Simulation summary

NaPbYF6 (P4_2nm) by r2SCAN shifted to the HSE06 gap => index of refraction at 589 nm for light polarized perpendicular to the c-axis 1.54, nc(589 nm) 1.57
CoSi(100) (P2_13) on top of Ca4Sb2O(001) (I4/mmm) by r2SCAN+rVV10 (remark: this method failed a lab check: work of separation) => work of separation 1.36 J/m²
monoclinic ZrO2, Sc incorporated on the Zr sublattice (Sc(Zr)) by hybrid DFT (HSE06) => magnetic moment (q = 0) 1 Bohr magnetons, magnetic moment (q = -1) 0 Bohr magnetons
Sr2NI (R-3m) by r2SCAN+rVV10 => C11 93.5 GPa, C12 30.7 GPa, C13 25.1 GPa, C33 88.2 GPa, C44 28.3 GPa, C14 6.4 GPa
MnP-type MoAs, sheared by +6.75% between the [001] and [010] axes by rMS-RPBEl => near-Fermi-level density of states (DOS, window half-width ≈ 0.2 eV) 0.545 states/eV per atom
Ba3Ni4Ge4 (Immm) by DFT (r2SCAN) => formation energy -0.38 eV per atom
Pt(111) (Fm-3m) on top of P2O5(100) (Pnma) by r2SCAN+rVV10 with HSE06 band edges (remark: this method failed a lab check: a barrier's change between two metals on one substrate) => barrier height ΦBn 1.91 eV, barrier height ΦBp 5.70 eV
Sc6CN2 (C2/m), temperature: 1600 by PET-MAD, by classical dynamics at 300 K => linear thermal expansion coefficient at 300 K from molecular dynamics with a universal interatomic potential 9.7 ×10⁻⁶ K⁻¹
KAg2SnF8 (P2/m) by DFT (r2SCAN) => principal EFG component Vzz at the Sn site 7.38 ×10²¹ V/m², η of the EFG at Sn 0.25
tetragonal YC2 (I4/mmm), Y diffusion via vacancies, path: the easiest by r2SCAN on a learned potential's paths => migration energy ΔEm 1.57 eV
KCaF3 (Pnma), electrons by HSE06+SOC => peak thermoelectric power factor per relaxation time at 300 K 3.1 ×10¹⁰ W/(m K² s), peak thermoelectric power factor per relaxation time at 600 K 8.8 ×10¹⁰ W/(m K² s), peak thermoelectric power factor per relaxation time at 900 K 16 ×10¹⁰ W/(m K² s)
L1₂-ordered Pt3Ag, +0.8% (001) biaxial strain by DFT (r2SCAN) => lowest zone-center optical phonon frequency (negative if imaginary) 114.5 cm^-1